Computed values

r2SCAN meta-GGA predicts that LiMnIn4S8 (space group Cm) has a net magnetic moment of 0.29 μB/atom.
HSE06 hybrid DFT gives TbMoO4F (space group P21/c) (remark: 4f moments left out) a net magnetic moment of 0.00 μB/atom.
r2SCAN+U gives perovskite FeTiO3 a net magnetic moment of 0.00 μB/atom.
r2SCAN meta-GGA predicts that CaMnNiAs2 (space group I-4m2) has a net magnetic moment of 0.71 μB/atom.
rSCAN predicts that WMn2AlB4 (space group Pmmm, orthorhombic) (using the CrMn2AlB4 cell parameters) has a net magnetic moment of 0.36 μB/atom.
GGA-PBEsol predicts that CuFe6Ni7 (space group P4/mmm) (at 1.5 GPa) has a net magnetic moment of 1.34 μB/atom.
r2SCAN+rVV10 predicts that Ni2AlSi (space group Fm-3m, cubic) (using the Ru2AlSi cell parameters) has a net magnetic moment of 0.00 μB/atom.
r2SCAN meta-GGA gives La4CoCu3 (space group Pmm2, orthorhombic) a net magnetic moment of 0.04 μB/atom.